Computed values

crystal; space group; theory; result
Am2N4Np; Pbam; r²SCAN; "Np spin moment magnitude (with SOC) 0.01 μB; Am spin moment magnitude (with SOC) 5.22 μB"
Ba2Sc2Bi2S; I4/mmm; r2SCAN+rVV10; "Sc spin moment magnitude (with SOC) 0.27 μB; total spin magnetic moment with spin-orbit coupling 1.42 μB per formula unit"
AgCdPu; P-6m2; r²SCAN; Pu spin moment magnitude (with SOC) 5.03 μB
Se6TeTi3; P-3m1; r2SCAN+rVV10; "Te spin moment magnitude (with SOC) 0.23 μB; total spin magnetic moment with spin-orbit coupling 0.29 μB per formula unit"
Cl6Cs2InPu; P2_1/c; r2SCAN+U; "Pu spin moment magnitude (with SOC) 4.55 μB; total spin magnetic moment with spin-orbit coupling 4.85 μB per formula unit"
Ba3MnO9Pu2; P321; r2SCAN+U; "Mn spin moment magnitude (with SOC) 3.99 μB; Pu spin moment magnitude (with SOC) 2.80 μB"
ClI3Pa; C2/m; r2SCAN+rVV10; Pa spin moment magnitude (with SOC) 0.90 μB
CrTa2W; P4/mmm; r²SCAN; Cr spin moment magnitude (with SOC) 1.03 μB
As3Fe2Te; Pm; r²SCAN; "Fe spin moment magnitude (with SOC) 1.22 μB; total spin magnetic moment with spin-orbit coupling 0.06 μB per formula unit"
CrI6V; C2/c; r2SCAN+U+rVV10; "Cr spin moment magnitude (with SOC) 3.21 μB; V spin moment magnitude (with SOC) 2.05 μB; total spin magnetic moment with spin-orbit coupling 5.04 μB per formula unit"
Ba2BeUS5; Cmc21; r2SCAN+rVV10; U spin moment magnitude (with SOC) 1.73 μB
RbNpMoO6; C2/m; r²SCAN; "Mo spin moment magnitude (with SOC) 0.14 μB; total spin magnetic moment with spin-orbit coupling 1.78 μB per formula unit"
K2Np2PuSe6; C2/m; r2SCAN+rVV10; "Np spin moment magnitude (with SOC) 3.36 μB; Pu spin moment magnitude (with SOC) 4.46 μB; total spin magnetic moment with spin-orbit coupling 11.60 μB per formula unit"
Ba6O8U; Fm-3m; r2SCAN+U; "U spin moment magnitude (with SOC) 0.94 μB; total spin magnetic moment with spin-orbit coupling 1.81 μB per formula unit"
PtSe6Ta2; C2/m; r2SCAN+rVV10; Ta spin moment magnitude (with SOC) 0.17 μB
NpO3Ra; Imma; r2SCAN+U; Np spin moment magnitude (with SOC) 2.48 μB
CoPtY2; Pmc2_1; r²SCAN; Co spin moment magnitude (with SOC) 1.59 μB
NaAg2SnF8; P2/m; r2SCAN+rVV10; Ag spin moment magnitude (with SOC) 0.29 μB
Br8Hg2KNp; P-1; r2SCAN+rVV10; "Np spin moment magnitude (with SOC) 3.62 μB; total spin magnetic moment with spin-orbit coupling 3.88 μB per formula unit"
O8V4Yb; P2_1/c; r2SCAN+U; "Yb spin moment magnitude (with SOC) 0.61 μB; total spin magnetic moment with spin-orbit coupling 6.10 μB per formula unit"
C14H8Br2N2O2Re; P-1; r2SCAN+rVV10; Re spin moment magnitude (with SOC) 0.31 μB
NaCmPo2; R-3m; r2SCAN+rVV10; absolute local spin moment on curium including SOC 6.72 μB
Co2Sc3Sn4; C2/m; r²SCAN; Co spin moment magnitude (with SOC) 1.37 μB
Cs2UTe3; C2/m; r2SCAN+rVV10; U spin moment magnitude (with SOC) 2.02 μB
FeLa6Sn2; P-62m; r²SCAN; Fe spin moment magnitude (with SOC) 2.87 μB
AuNiV; I4mm; r²SCAN; V spin moment magnitude (with SOC) 1.31 μB
AlMnPt3; C2/c; r²SCAN; Mn spin moment magnitude (with SOC) 3.88 μB
La2O6PuRb2; C2/m; r²SCAN; "Pu spin moment magnitude (with SOC) 3.37 μB; total spin magnetic moment with spin-orbit coupling 3.86 μB per formula unit"
Ra2CmOsO6; Fm-3m; r²SCAN; "absolute local spin moment on curium including SOC 6.06 μB; Os spin moment magnitude (with SOC) 1.29 μB; total spin magnetic moment with spin-orbit coupling 3.93 μB per formula unit"
Co2O6PaTl; Cmcm; r2SCAN+U; "Co spin moment magnitude (with SOC) 2.76 μB; O spin moment magnitude (with SOC) 0.23 μB"
ZrCoIrGa; F-43m; r²SCAN; Co spin moment magnitude (with SOC) 1.52 μB